First-principles data

[r2SCAN] LiGaO2 [Pna21] (remark: without LO-TO splitting): top optical phonon = 715 cm-1
[LDA] orthorhombic Ga₄CO₄ [Cmc2₁] (remark: doubtful): hole mass (harmonic mean over directions) = 2.693 m_e
[r²SCAN+rVV10] triclinic C₁₀H₉O₃N₂Cl·H₂O [P1]: nearest neighbours (C–Cl) = 1.73 Å
[r²SCAN+rVV10] Pu2Cl8F [P-1]: sizes of spin moments (with spin-orbit coupling, Pu) = 3.45 μB